rhombohedral PbHg₆Te₇ in R3m by GGA-PBEsol -> ΔHf -0.13 eV per atom
monoclinic Ca₃HfZr₂As₆ in C2/m by r²SCAN -> DOS at EF with SOC 0.12 per eV per atom
SmYO2Br2 in P4mm by r2SCAN+rVV10 -> DOS effective mass md* of the conduction band 0.69 mₑ, NC (300 K) 1.4e+19 cm^-3, energy offset of the second conduction band from the first 0.44 eV, effective mass (holes) 1.8 mₑ, hole density-of-states effective mass 2.0 mₑ, effective density of states for holes at T = 300 K 7.3e+19 cm^-3
NdVO4 in I41/amd by r²SCAN -> bulk modulus 127 GPa
CrNb9O7 in P4/mmm by r2SCANh (remark: the magnetic order is undecided) -> maximum local magnetic moment 2.31 μB, saturation magnetic polarisation Js 0.03 T, ferromagnetic stabilization energy relative to the lowest competing magnetic order -31 meV per magnetic atom
monoclinic FePO₄·H₂O in C2/c by r2SCAN+U shifted to the HSE06 gap -> direct absorption onset at α = 1 μm⁻¹ 3.61 eV, calculated absorption onset relative to the band gap 0.18 eV, direct absorption onset at α = 10 μm⁻¹ 3.95 eV, α_direct at λ = 589 nm 0.00 per μm, ideal solar cell efficiency for a 0.5 μm thick absorber with direct absorption only 0.9 %
β-SnS by rev-vdW-DF2 -> ΔHf -0.53 eV per atom [experimental value: SnS (Pnma): formation enthalpy -100 kJ/mol, or -0.518 eV/atom (298 K)]
Na2Fe(CO3)(SO4) in P21/m by r2SCAN+U -> hull distance 54 meV atom⁻¹, density 2.76 g cm⁻³
monoclinic C₄H₆N₁₁NaO₂ in C2/c by HSE -> calculated minimum direct band gap 4.16 eV, calculated SOC-corrected band gap 4.15 eV
cubic Gd₄PdCd in F4̄3m by r²SCAN -> logarithmic derivative of the magnetic moment with respect to volume 0.09, bulk modulus (K) 54.5 GPa
monoclinic Rb₂Pu₂SnSe₆ in C2/m by r2SCAN+rVV10 -> ΔHf -1.40 eV per atom
cubic In₄AsBi₃ in P4̄3m by r²SCAN -> density 6.726 g cm⁻³, mean nearest-neighbor separation 2.785 Å, a-axis lattice constant 6.594 Å, average nearest-neighbor distance at the 4-coordinate In site 2.857 Å
monoclinic Eu(SO₄)(OH) in P2₁/c by r²SCAN -> mean Bader effective charge QB of Eu 2.24 e, mean Bader effective charge QB of H 0.60 e, mean Bader effective charge QB of S 4.12 e, mean Bader effective charge QB of O -1.39 e
monoclinic HfZr₂TaSe₈ in P2/m by rev-vdW-DF2 -> a-axis lattice constant 6.376 Å, unit-cell parameter b 3.674 Å, unit-cell parameter c 12.34 Å, density 6.745 g cm⁻³, mean nearest-neighbor separation 2.651 Å, conventional unit-cell parameter β 90.08 deg
Ag2HgGeTe3S in Cm by r2SCAN+rVV10 and r2SCAN -> Tr(ε∞)/3 12.02
K3Ca2PaS6 in C2/m by r2SCAN+rVV10 -> average atomic basin volume of potassium from Bader analysis 20.9 Å³, average atomic basin volume of calcium from Bader analysis 13.5 Å³, average atomic basin volume of protactinium from Bader analysis 18.7 Å³, average atomic basin volume of sulfur from Bader analysis 34.1 Å³